compound & symmetry & functional & result \\
\hline
AgAu3Hg4S4 & P-1 & r²SCAN & unit cell volume (Z = 1) 297.5 Å³; volume per atom 24.79 Å³ \\
Al4SnO7 & Pmn21 & HSE & unit cell volume 329.8 Å³; number of formula units Z 2 \\
In₃Cu₂Ti₃ & P-62m, hexagonal & SevenNet-0 (machine-learned potential) & conventional cell volume (Z = 1) 141.9 Å³ \\
CrRb₂I₄Br & I4mm, tetragonal & r²SCAN+U & unit-cell volume (Z = 2) 693.4 Å³; volume per atom 43.34 Å³ \\
Al₃Ir & P-3m1, trigonal & revTPSS & cell volume V 60.31 Å³; number of formula units Z 1 \\
TaAu5 & P4/mmm & OFR2 & unit-cell volume (6 atoms) 102.9 Å³ \\
InGaN2 & P3m1 & GGA-PBE & unit cell volume (4 atoms) 55.63 Å³ \\
MnBe₁₂ & I4/mmm, tetragonal & GGA-PBEsol & unit cell volume (Z = 2) 210.9 Å³; volume per atom 8.112 Å³ \\
ScPSe2S2 & P-1 & r²SCAN+rVV10 & unit cell volume 288.1 Å³; number of atoms in the cell 12 \\
GaIrFeTi & F-43m, cubic & rMS-RPBEl & cell volume V (16 atoms) 212.4 Å³ \\
Sn₈Be₇PdAs₁₆ & I-4, tetragonal & r²SCANh & unit-cell volume (Z = 2) 1436 Å³ \\
GaSF & R3m & r²SCAN+D3(BJ) & cell volume (hexagonal axes) 171.1 Å³; number of formula units Z 3; volume per atom 19.02 Å³ \\
AlInSe₃ & Cc, monoclinic & RPBE+D3 & unit cell volume 548.5 Å³; number of atoms in the cell 20 \\
delta-Ni₃Nb & - & r²SCAN & unit-cell volume (Z = 2) 97.18 Å³ \\
SnCoU & P-62m, hexagonal & r²SCAN & volume of the conventional unit cell (Z = 3) 176.8 Å³; volume per atom 19.65 Å³ \\
Li₂GeF₆ & P-31m, trigonal & TM & conventional cell volume 85.70 Å³; number of atoms in the cell 9 \\
Ag₃LiO₂ & Pn-3m, cubic & MACE-MPA-0 (machine-learned potential) & unit cell volume 180.0 Å³; number of atoms in the cell 12 \\
ZnMg₃Cu₄Ag & Fmm2, orthorhombic & r²SCAN & cell volume 531.8 Å³; number of formula units Z 4 \\
ZrCrOF₅ & Cmcm, orthorhombic & GGA-PBE & volume of the unit cell (Z = 4) 519.4 Å³ \\
FeNi & P4mm, tetragonal & GGA-PBE & cell volume V 67.84 Å³; number of formula units Z 3 \\
Cu₃Au & Pmmm, orthorhombic & EAM (force field) & volume of the unit cell 53.17 Å³; number of atoms in the cell 4; volume per atom 13.29 Å³ \\
CuPdPtFe & I-4m2, tetragonal & GGA-PBEsol & unit cell volume 106.1 Å³; number of formula units Z 2 \\
Sr₂SiGeH₁₂ & R-3m, rhombohedral & GGA-PBEsol & conventional cell volume (hexagonal axes) 466.0 Å³; number of atoms in the cell 48 \\
Hg3AsS4Br & P63mc & r²SCAN-L & cell volume V 472.5 Å³; number of formula units Z 2 \\
Zn₂SSe & R3m, rhombohedral & PET-OMAD-S (machine-learned potential) & unit cell volume (hexagonal axes) 249.0 Å³; number of formula units Z 3; volume per atom 20.75 Å³ \\
ZrNbGeSi & R3m & GGA-PBE & volume of the conventional unit cell (hexagonal axes, Z = 3) 224.6 Å³ \\
K2Te & Fm-3m & PW91 & unit-cell volume (12 atoms) 550.1 Å³; volume per atom 45.84 Å³ \\
LiAu₄Ni & P4/mmm, tetragonal & SevenNet-l3i5 (machine-learned potential) & volume of the conventional unit cell 97.69 Å³; number of formula units Z 1 \\
WTi₂Si₆ & C222, orthorhombic & r²SCAN & conventional cell volume 246.4 Å³; number of atoms in the cell 18 \\
NiPtCoSi₃ & R3m, rhombohedral & SG4 & volume of the conventional unit cell (hexagonal axes, Z = 3) 240.3 Å³ \\
ZnHgSeTe & Cc, monoclinic & HSE & cell volume V 462.8 Å³; number of formula units Z 4 \\
NiAuLi₄O₅ & Cmcm, orthorhombic & PBE+U & cell volume V 459.8 Å³; number of formula units Z 4 \\